Al1 As1 Hf2 Ni2 [I-42d] by r²SCAN+rVV10 → volume of the conventional unit cell (Z = 4) 397.0 Å³
C8H16N2O2 [P21/c] by r²SCAN+rVV10 → cell volume (56 atoms) 473.8 Å³
In1 Mg2 Zr1 [P4/mmm] by HSE → volume of the conventional unit cell 89.42 Å³, number of formula units Z 1, volume per atom 22.36 Å³
K2AlH5 [P4/mmm] by HISS → unit cell volume 122.7 Å³, number of formula units Z 1
F4 P1 Tl1 [C2] by vdW-DF3-opt2 → cell volume V (12 atoms) 218.2 Å³
Al1 Hf1 Ni1 Pd1 [F-43m] by MS-PBEl → unit-cell volume 241.0 Å³, number of atoms in the cell 16
Ga4PAs3 [Amm2] by r²SCAN → volume of the conventional unit cell 353.3 Å³, number of atoms in the cell 16
As2 Ba5 P1 [Ama2] by GGA-PBEsol → unit cell volume (Z = 4) 1144 Å³, volume per atom 35.74 Å³
Ag1 Al4 [R-3m] by r²SCAN → volume of the conventional unit cell (hexagonal axes) 242.7 Å³, number of atoms in the cell 15
Ga1 Hf1 N2 [P3m1] by r²SCAN → volume of the unit cell (12 atoms) 144.4 Å³
La1 Lu1 Mg1 S4 [I4mm] by GGA-PBEsol → unit cell volume (14 atoms) 300.5 Å³, volume per atom 21.46 Å³
Al1 B1 N2 [C2/m] by rev-vdW-DF2 → unit cell volume (Z = 4) 174.4 Å³
TiCo2Al [P4/mmm] by r²SCAN → unit cell volume (Z = 1) 49.13 Å³
CsRh2As2 [I4/mmm] by r²SCAN+rVV10 → unit-cell volume 234.5 Å³, number of formula units Z 2
RbTlLi2Cd2Te4 [C222] by r²SCAN → conventional cell volume (20 atoms) 631.8 Å³
Ir1 Mg1 O6 Y2 [P21/c] by r²SCAN → volume of the conventional unit cell 228.6 Å³, number of atoms in the cell 20
Al1 Co1 Nb1 [Cmcm] by r²SCAN → conventional cell volume 339.6 Å³, number of atoms in the cell 24
Cs2 F5 Pt1 [P4/mmm] by GGA-PBEsol → conventional cell volume 174.0 Å³, number of formula units Z 1
Al1 Ga1 P1 Sb1 [P3m1] by GGA-PBE → volume of the conventional unit cell 102.0 Å³, number of formula units Z 1, volume per atom 25.49 Å³
Mo1 V7 [I4/mmm] by OFR2 → unit cell volume 213.8 Å³, number of atoms in the cell 16
S1 Se1 Sn4 Te2 [P2/m] by GGA-PBE → volume of the unit cell 235.2 Å³, number of formula units Z 1, volume per atom 29.41 Å³
tantalum(V) oxide (Ta2O5) [I4/mmm] by GGA-PBE → conventional cell volume 268.1 Å³, number of formula units Z 2, volume per atom 19.15 Å³
ZrTiPbN2 [Cmcm] by HSE → volume of the unit cell 351.7 Å³, number of atoms in the cell 20
Au2 Ni3 Pd1 Zn2 [Fmmm] by SevenNet-l3i5 (machine-learned potential) → unit-cell volume 451.9 Å³, number of formula units Z 4, volume per atom 14.12 Å³